DFT results

| crystal | space group | case | theory | remark | result |
|---|---|---|---|---|---|
| Ga3AlSb4 | Amm2 | +2.4% uniaxial strain along [001], other dimensions held | HSE | - | min. optical phonon freq. at Γ (imag. as negative) 47.37 1/cm |
| Zn7HgSe7Te | P3m1 | +2% uniaxial strain along [0001] | PBE0 | - | calculated direct band gap 1.603 eV |
| BaBi2Ta2O9 | I4/mmm | (001) surface, ending in BaO over 2 O, from the bulk band edges | r²SCAN | - | surface electron affinity χ 0.7 eV |
| HgPbF6 | R-3 | - | r²SCAN | - | mass per unit volume 6.773 g cm⁻³; average nearest-neighbor distance 2.107 angstrom |
| YMgInS4 | Imma | holes | HSE06 + SOC | - | absolute Seebeck coefficient S(T = 300 K) at doping level N = 1e+18 cm⁻³ 571 uV/K; absolute Seebeck coefficient S(T = 300 K) at doping level N = 1e+19 cm⁻³ 376 uV/K; absolute Seebeck coefficient S(T = 300 K) at doping level N = 1e+20 cm⁻³ 198 uV/K; absolute Seebeck coefficient S(T = 300 K) at doping level N = 1e+21 cm⁻³ 77 uV/K |
| Zr6Ta2O17 | Ima2 | temperature: 300 | Boltzmann equation in r2SCAN | - | mean relative phonon linewidth at 300 K (r2SCAN) 1.8 %; relative coherence contribution to the lattice thermal conductivity at 300 K (BTE, r2SCAN) 22.19 % |
| Li2Na2SeTe | P4mm | - | r²SCAN | - | ΔHf -1.1 eV/atom |
| AgMgNiF6 | C2/c | - | r2SCAN+U | - | B/G ratio 2.88; longitudinal speed of sound 5.09 km/s; vt 2.48 km/s; average sound speed v_avg 2.78 km/s; Debye temperature θD 359 K; minimum lattice thermal conductivity κ_min 1.0 W/(m K) |
| CoIr3 | P4/mmm | - | r²SCAN | - | avg. Bader vol. (Co) 9.7 Å^3; avg. Bader vol. (Ir) 14.7 Å^3 |
| Pd6PtAu5 | Immm | - | r²SCAN | - | electronic DOS at the Fermi energy 0.91 per eV per atom |
| Mo3W–amorphous SiO2 interface | - | - | r2SCAN with HSE06 band edges | a learned potential made the glass; doubtful | p-type barrier height 5.275 eV |
| AgZnGaF6 | P-31c | - | r²SCAN | - | hull distance 20 meV atom⁻¹; E_coh 3.79 eV/atom; mass per unit volume 4.85 g cm⁻³ |